Simulation summary

We ran r2SCAN on monoclinic Fe2Ni6Cu [C2/m, #12] and found that its unit cell volume (18 atoms) is 196.2 Å³ and its volume per atom is 10.90 Å³.
When monoclinic Tl2CuAlS3 [Cm, #8] is calculated with r²SCAN+rVV10, the unit cell volume is 334.5 Å³ and the number of formula units Z is 2.
When tetragonal BaCoSi [P4/nmm, #129] is calculated with r²SCAN+rVV10, the unit cell volume (6 atoms) is 152.0 Å³ and the volume per atom is 25.33 Å³.
We ran r2SCAN on rhombohedral Hf2Ti6WN9 [R3m, #160] and found that its unit cell volume (hexagonal axes) is 1633 Å³ and its number of formula units Z is 9.
When gadolinium gallium garnet (Gd3Ga5O12) is calculated with r²SCAN+D4, the unit cell volume (Z = 8) is 1880 Å³ and the volume per atom is 11.75 Å³.
When monoclinic Co8Ge3As5 [Pm, #6] is calculated with r2SCAN, the unit cell volume is 207.4 Å³ and the number of formula units Z is 1.
When Zn3S2Se [R3] is calculated with PBEsol, the volume of the unit cell (hexagonal axes, Z = 6) is 729.4 Å³.
When trigonal NaHf2N3 [P-3m1, #164] is calculated with PET-OMAD-S (machine-learned potential), the unit cell volume (Z = 1) is 74.48 Å³.
When tetragonal Sc3Ni2Zn [P4/mmm, #123] is calculated with MACE-MPA-0 (machine-learned potential), the unit cell volume is 101.0 Å³ and the number of formula units Z is 1.
When InPd6Te [P4/mmm] is calculated with HSE06, the unit cell volume is 129.7 Å³ and the number of atoms in the cell is 8.
We ran r2SCAN on tetragonal Li4SeO5 [I4/m, #87] and found that its cell volume V is 168.8 Å³ and its number of atoms in the cell is 20.
We ran r2SCAN on orthorhombic Hf3Cr2In3 [Immm, #71] (remark: not the ground state) and found that its unit cell volume (Z = 2) is 316.3 Å³.
When HfTiOs2 [Fm-3m] is calculated with r2SCAN, the unit cell volume is 254.1 Å³ and the number of formula units Z is 4.
We ran r²SCAN+U on orthorhombic BaDy2NiO5 [Immm, #71] and found that its unit cell volume is 245.7 Å³ and its number of atoms in the cell is 18.
When hexagonal CuCNSe [P6_3mc, #186] is calculated with r2SCAN, the unit cell volume (Z = 2) is 156.4 Å³ and the volume per atom is 19.55 Å³.
We ran r2SCAN on AlSiCN [P3m1] and found that its unit cell volume (4 atoms) is 41.48 Å³ and its volume per atom is 10.37 Å³.